compound; symmetry; theory; unit-cell volume (Z = 1) [Å³]; volume per atom [Å³]
Cd3Y2Al3; P-6m2, #187; PET-OMat-S (machine-learned potential); 201.5; 25.19